Calculated properties

We ran DFT-PBEsol on ZnHgTe2 [Cm] and found that its conventional cell volume is 500.7 Å³ and its number of formula units Z is 4.

We ran vdW-DF-cx on ordered Mg0.5Zn0.5Se [#160] and found that its volume of the unit cell (hexagonal axes) is 292.2 Å³, its number of atoms in the cell is 12 and its volume per atom is 24.35 Å³.

We ran PET-OMat-S (machine-learned potential) on Ag2CoCu [#187] and found that its unit-cell volume (4 atoms) is 58.89 Å³.

We ran r2SCAN+D4 on As3Ga2PSiZn [#8] and found that its cell volume (Z = 2) is 338.9 Å³.

We ran DFT-PBEsol on O6Sc2SrZr [#164] and found that its unit cell volume (Z = 1) is 134.9 Å³.

We ran DFT (r2SCAN) on Ag3Pd2 [#12] and found that its volume of the conventional unit cell is 162.2 Å³, its number of atoms in the cell is 10 and its volume per atom is 16.22 Å³.

We ran DFT-PBE on AsCaFe2P [#107] and found that its unit-cell volume (10 atoms) is 155.4 Å³ and its volume per atom is 15.54 Å³.

When baddeleyite-type NOTa is calculated with DFT (r2SCAN), the unit-cell volume (Z = 4) is 128.0 Å³.

We ran r2SCAN+D3 on cubic perovskite CaCl3Cs and found that its unit cell volume (Z = 1) is 155.4 Å³.

We ran DFT-PBE on In2AlP2As [P3m1] and found that its unit cell volume (Z = 1) is 152.0 Å³ and its volume per atom is 25.34 Å³.

When BaInO6SrV [#216] is calculated with DFT (r2SCAN), the conventional cell volume (40 atoms) is 523.1 Å³.

When Fe3RuRh12 [P4/mmm] is calculated with DFT (r2SCAN), the volume of the conventional unit cell (Z = 1) is 216.5 Å³ and the volume per atom is 13.53 Å³.

We ran r2SCAN+U on CO8SiV4 [#2] and found that its volume of the conventional unit cell is 323.1 Å³, its number of formula units Z is 2 and its volume per atom is 11.54 Å³.

When B2 InPd is calculated with TM, the volume of the unit cell (2 atoms) is 34.33 Å³.

When La4O8PdZn [#12] is calculated with DFT-PBE, the unit cell volume is 436.7 Å³ and the number of atoms in the cell is 28.

When ordered YHf0.75Zr0.25Pb [#12] is calculated with HISS, the unit cell volume is 638.7 Å³ and the number of atoms in the cell is 24.